Within r2SCAN+D3(BJ), AgNO2 (space group Imm2) is found to have a volume of the unit cell of 104.2 Å³, a number of atoms in the cell of 8 and a volume per atom of 13.03 Å³.

CuNi2(PO4)2 (space group #2) was studied in r2SCAN+U, where its volume of the conventional unit cell equals 142.1 Å³, its number of formula units Z equals 1 and its volume per atom equals 10.93 Å³.

Within HISS, Zr3In (space group #47) is found to have a cell volume V (4 atoms) of 90.91 Å³.

Within DFT (PBEsol), CsGeAs (space group #156) is found to have a unit cell volume of 90.30 Å³ and a number of atoms in the cell of 3.

Within DFT (r2SCAN), Ac2OsSiAs (space group #129) is found to have a unit cell volume of 550.4 Å³ and a number of atoms in the cell of 20.

Within r2SCAN+U+rVV10, InTiSnI6 (space group #5) is found to have a unit cell volume (Z = 2) of 736.9 Å³ and a volume per atom of 40.94 Å³.

Within hybrid DFT (HSE06), NaZn2AlO4 (space group I-4) is found to have a cell volume (Z = 2) of 190.9 Å³ and a volume per atom of 11.93 Å³.

Pt3Te2 (space group #166) was studied in r2SCAN+rVV10, where its conventional cell volume (hexagonal axes, 15 atoms) equals 327.6 Å³.

NaInF4 (space group #14) was studied in hybrid DFT (HSE06), where its volume of the conventional unit cell equals 177.2 Å³ and its number of atoms in the cell equals 12.

YCuSn (space group P4/nmm) was studied in DFT (PBEsol), where its conventional cell volume equals 127.8 Å³, its number of atoms in the cell equals 6 and its volume per atom equals 21.30 Å³.

Cs3Bi2 (space group #15) was studied in DFT (PBEsol), where its cell volume equals 993.1 Å³ and its number of formula units Z equals 4.

alpha-quartz SiO2 (space group #154) was studied in PW91, where its unit cell volume (Z = 3) equals 120.7 Å³ and its volume per atom equals 13.41 Å³.